Computed values

formula & symmetry & functional & result \\
\hline
orthorhombic Ca2Ni3Si2 & Pmma & r2SCAN & energy above hull 8 meV/atom; cohesive energy 4.48 eV/atom; states at Fermi level 0.58 per eV per atom; unenhanced Sommerfeld coefficient 9.52 mJ/(mol K²); density 4.31 g/cm³ \\
monoclinic Ni2FeTe3 & P2_1/m & r2SCAN+rVV10 & energy above hull 54 meV/atom; cohesive energy 3.86 eV/atom; states at Fermi level 0.55 per eV per atom; unenhanced Sommerfeld coefficient 7.80 mJ/(mol K²); density 7.26 g/cm³; formation energy with spin-orbit coupling -0.143 eV/atom \\